trigonal Ga₂AlN₃ in #156 was studied in r2SCAN meta-GGA, where its unit-cell parameter a equals 3.154 Å, its c-axis lattice parameter equals 7.727 Å, its crystal density equals 5.202 g/cm3, its ⟨dNN⟩ equals 1.917 Å, its smallest first-neighbour distance of nitrogen equals 1.883 Å and its maximum first-shell bond length around nitrogen equals 1.964 Å.

Within r²SCAN+rVV10 shifted to the HSE06 gap, monoclinic K₃Y₂US₆ in #12 is found to have a zero-frequency electronic refractive index of 2.41, an ε_inf of 5.79, a refractive index at a wavelength of 589 nm of 2.00, a long-wavelength Δn of 0.364, a birefringence (λ = 589 nm) of 0.131 and a direct absorption onset at α = 1 μm⁻¹ of 1.04 eV.

Electrons in the conduction band of rhombohedral ZnHfO₃ in #167 was studied in HSE06 with spin–orbit coupling, where its Seebeck coefficient at 600 K and a carrier concentration of 1e+18 cm⁻³ equals -469 μV/K, its Seebeck coefficient at 600 K and a carrier concentration of 1e+19 cm⁻³ equals -274 μV/K and its Seebeck coefficient at 600 K and a carrier concentration of 1e+20 cm⁻³ equals -108 μV/K.

Within r²SCAN+rVV10, monoclinic Cs₂Si₂Se₅ in #15 is found to have a formation enthalpy of -1.00 eV/atom.

Within r2SCAN meta-GGA, tetragonal Cu₅Zn₄Al in #123 is found to have a hyperbolic bandwidth of 0.00 eV and an avg. Im ε_inter for λ from 800 to 2500 nm of 17.

cubic Na₄Al₃Ge₃O₁₂Cl in #218 was studied in r2SCAN meta-GGA, where its first moment of the normalized sodium partial phonon density of states equals 184 cm-1, its first moment of the normalized aluminum partial phonon density of states equals 488 cm-1, its first moment of the normalized germanium partial phonon density of states equals 306 cm-1, its first moment of the normalized oxygen partial phonon density of states equals 486 cm-1 and its first moment of the normalized chlorine partial phonon density of states equals 125 cm-1.

The (112̄0) face of trigonal MoAlN₂ in #156 (t_film = 9.0 Å) was studied in MVS, where its WF equals 3.67 eV.

Within BEEF-vdW, tetragonal Pb₂Pt₂SSe₃ in #99 is found to have a formation enthalpy of -0.26 eV/atom.